Calculated properties

formula  space group  system  experimental value  method  result
face-centered cubic Ir  -  at a pressure of 4 GPa  Ir (Fm-3m) at ambient pressure: Grüneisen parameter 1.97, heat capacity 25 J/(mol K) (293 K); Ir (fcc, Fm-3m) at ambient pressure: linear thermal expansion coefficient 6.84 10⁻⁶/K, standard entropy 35.505 J/(mol K) (298 K)  PET-OMAD-S (machine-learned potential)  orientation-averaged linear thermal expansion coefficient α_L(300 K) 6.021 10⁻⁶/K; mean Gruneisen parameter ⟨γ⟩ (300 K) 2.598; heat capacity at room temperature under constant pressure 24.16 J/(mol K); standard entropy at 298.15 K 33.69 J/(mol K)
SrIrSi  P213  -  -  PBEsol, harmonic, at constant volume  harmonic lattice specific heat at 298 K computed with the PBEsol functional 69.3 J/(mol K)
B2 CsCl  -  at a pressure of 6 GPa  CsCl (CsCl structure, Pm-3m) at ambient pressure: Grüneisen parameter 2.06 (high-temperature limit), heat capacity 52.46 J/(mol K) (299 K); CsCl (CsCl type, Pm-3m) at ambient pressure: standard entropy 100 J/(mol K) (298 K); CsCl (Pm-3m) at ambient pressure: electronic permittivity 2.6 (square of refractive index), linear thermal expansion coefficient 50 10⁻⁶/K (298 K); CsCl (cubic, Pm-3m) at ambient pressure: refractive index 1.6418 (at 589 nm, 298 K)  PBEsol  orientationally averaged electronic relative permittivity ε_r,∞ 3.419; orientation-averaged linear thermal expansion coefficient α_L(300 K) 17.63 10⁻⁶/K; mean Gruneisen parameter ⟨γ⟩ (300 K) 1.721; heat capacity at room temperature under constant pressure 49.68 J/(mol K); standard entropy at 298.15 K 83.64 J/(mol K); zero-frequency electronic refractive index (directional average) 1.849
Na2ZnSiSe4  I-42m  -  -  r2SCAN+rVV10, quasi-harmonic to first order, at constant pressure  C_P (r²SCAN, T = 300 K) 194.4 J/(mol K)
Ca2TeSe  P4/mmm  -  -  PBEsol  orientation-averaged linear thermal expansion coefficient α_L(300 K) 16.54 10⁻⁶/K; mean Gruneisen parameter ⟨γ⟩ (300 K) 1.600; heat capacity at room temperature under constant pressure 98.24 J/(mol K); standard entropy at 298.15 K 154.24 J/(mol K)
rock-salt NbC  Fm-3m  -  linear thermal expansion coefficient 6.5 10⁻⁶/K (298 K), heat capacity 36.8 J/(mol K) (298 K), standard entropy 35.4 J/(mol K) (298 K)  PBEsol  orientation-averaged linear thermal expansion coefficient α_L(300 K) 5.377 10⁻⁶/K; mean Gruneisen parameter ⟨γ⟩ (300 K) 1.858; heat capacity at room temperature under constant pressure 37.32 J/(mol K); standard entropy at 298.15 K 34.06 J/(mol K)
HgSn7  P6/mmm  -  -  r2SCAN, harmonic  ratio of upper to lower edge energy of the lowest-energy phonon gap with the r2SCAN meta-GGA (taken as 1 if gapless) 1; zero-point vibrational energy (ZPVE) from the r2SCAN meta-GGA 13.7 meV per atom; phonon entropy at 298 K calculated with r2SCAN 428.0 J/(mol K)
Mg2Pd5CdPb2  R3m  -  -  a learned potential, quasi-harmonic to first order, at constant pressure, on a structure that the potential relaxed and DFT didn't  constant-pressure heat capacity at room temperature from a machine-learning potential 251 J/(mol K)
LiSr3SbO6  R-3c  element: Sb  -  a learned potential, harmonic, at constant volume, on a structure that the potential relaxed and DFT didn't  lattice specific heat C_v at 298 K (harmonic phonons, ML potential) 223 J/(mol K)
Pb3O4  C2/m  -  Pb3O4 (P42/mbc): heat capacity 144 J/(mol K) (292.6 K); Pb3O4 (minium, tetragonal, P42/mbc): standard entropy 50.5 cal/(mol K) (298 K)  PET-MAD, harmonic (on a structure that the potential relaxed and DFT didn't)  first phononic band gap edge ratio from a machine-learned interatomic potential (upper/lower, 1 when there is no gap) 1.21; E_ZP (ML potential) 44.0 meV per atom; S_vib (298 K, MLIP) 212.1 J/(mol K); lattice specific heat C_v at 298 K (harmonic phonons, ML potential) 151.9 J/(mol K)
La4O4SeS  C2/m  -  -  PET-OMAD-S (machine-learned potential)  orientation-averaged linear thermal expansion coefficient α_L(300 K) 10.12 10⁻⁶/K; mean Gruneisen parameter ⟨γ⟩ (300 K) 1.496; heat capacity at room temperature under constant pressure 230.8 J/(mol K); standard entropy at 298.15 K 309.8 J/(mol K)
UV2O6  P-31m  -  -  r2SCAN+U, harmonic, at constant volume  harmonic isochoric heat capacity at 298 K from r2SCAN with a Hubbard U correction 179.1 J/(mol K)